Computed values

Y₂Ir₅SnSi₂ (P4/mbm)
functional: r²SCAN
plasma frequency ωp: 4.63 eV
RMS Fermi velocity: 7.09 ×10⁵ m/s
resistivity–mean free path product (ρλ): 17.3 ×10⁻¹⁶ Ω m²
lowest free-carrier plasma energy: 2.17 eV
maximum plasma frequency: 7.41 eV
figure of merit ρλ along the optimal transport axis: 7.04 ×10⁻¹⁶ Ω m²

Sc₇Bi (Fm3̄m)
functional: r²SCAN
imaginary part of the interband dielectric function at 3 eV: 8.6
imaginary part of the interband dielectric function at 5 eV: 5.9

Rb2Te3 (Pnma)
functional: r2SCAN+rVV10
linear pressure coefficient of Eg: 96.8 meV/GPa
calculated bandgap volume deformation potential αV: -1.44 eV
incompressibility K: 14.8 GPa

Pb₃ZrTi₂O₉ (Pmm2), p-type carriers
functional: HSE06 with spin–orbit coupling
S at carrier concentration 1e+18 cm⁻³ and T = 900 K: 631 μV/K
S at carrier concentration 1e+19 cm⁻³ and T = 900 K: 433 μV/K
S at carrier concentration 1e+20 cm⁻³ and T = 900 K: 241 μV/K
S at carrier concentration 1e+21 cm⁻³ and T = 900 K: 86 μV/K

Zr₃Ru (Immm)
functional: HSE06
softest optical mode frequency at q = 0 (negative if unstable): 99.12 cm^-1

CsBr₃ (R3̄m)
functional: WC
remark: doubtful: it relaxed to a cell whose proportions differ from the given one's by over 8%
elastic stiffness constant C11: 13.17 GPa
elastic stiffness constant C12: 10.98 GPa
elastic stiffness constant C13: 7.93 GPa
elastic stiffness constant C33: 10.02 GPa
elastic stiffness constant C44: -1.16 GPa

Rb₂CrF₆ (Fm3̄m)
functional: r2SCAN+U
linear pressure coefficient of Eg: -12.1 meV/GPa
calculated bandgap volume deformation potential αV: 0.25 eV
calculated slope of the minimum direct gap vs. ln(V/V0): 0.17 eV
logarithmic derivative of the magnetic moment with respect to volume: 0.01
incompressibility K: 20.8 GPa

Na₃Li₃CrBr₈ (C2/m)
functional: r2SCAN+U+rVV10
electron effective mass m*: 3.10 mₑ

SeS (C2)
functional: r2SCAN+rVV10
stiffness coefficient c44: 3.4 GPa
stiffness coefficient c55: 14.8 GPa
stiffness coefficient c66: 4.6 GPa
stiffness coefficient c15: 1.7 GPa
stiffness coefficient c25: -0.9 GPa
stiffness coefficient c35: -0.6 GPa

Mg2AlVO6 (R3)
functional: r²SCAN
remark: signs depend on the cell's orientation
ionic Pockels coefficient r33: 16.3 pm/V
ionic Pockels coefficient r13: 11.1 pm/V
ionic Pockels coefficient r51: 5.30 pm/V
ionic Pockels coefficient r22: 1.03 pm/V
ionic Pockels coefficient r11: 1.25 pm/V
ionic Pockels coefficient r41: -1.09 pm/V

CuMnCr₄S₈ (F4̄3m), T = 600 K
functional: r²SCAN
phonon frequency below which 50% of the heat is carried: 51 cm^-1
phonon frequency below which 90% of the heat is carried: 128 cm^-1

Ca₂Au₃Ga (Fmmm)
functional: r²SCAN
electric field gradient Vzz at Ga: 15.2 ×10²¹ V/m²
asymmetry parameter of the electric field gradient at Ga: 0.03
modulus of the gallium nuclear quadrupole coupling e²Qq/h: 62.7 MHz
highest Ga NQR frequency: 31.4 MHz

B₄C (Cm)
functional: r2SCAN+rVV10
longitudinal sound speed cl: 14.4 km s⁻¹
S-wave velocity VS: 9.11 km s⁻¹
θD: 1539 K
experimental value: B4C (R-3m): longitudinal speed of sound 14140 m/s (ceramic, ultrasonic), transverse speed of sound 8.78 km/s (ceramic, 298 K, hot-pressed, 97% purity, about 99% dense, unstressed, ultrasonic pulse-echo); B4C (rhombohedral, R-3m): Debye temperature 1300 K

Bi₂OS₂ (P4/nmm), T = 300 K
functional: r2SCAN+rVV10
100 × F_cubic/F_harmonic at classical thermal displacements: 18
% of heat-carrying phonon scattering from 4ph processes: 10
percentage of lattice thermal conductivity from wave-like tunnelling: 9

Pt₂CuZn₆ (C2/m)
functional: r²SCAN
Fermi-level DOS projected onto Pt 5d orbitals (per eV per Pt atom): 0.17
Fermi-level DOS projected onto Cu 3d orbitals (per eV per Cu atom): 0.10
Fermi-level DOS projected onto Zn 3d orbitals (per eV per Zn atom): 0.006

Ba₂MgCrO₆ (Fm3̄m)
functional: r²SCAN
remark: doubtful
hole effective mass (harmonic mean over directions): 2.037 mₑ